| crystal | symmetry | theory | total magnetic moment [μB per formula unit] |
|---|---|---|---|
| tetragonal Bi2CmO4Cl | #123 | r2SCAN meta-GGA | 0.00 |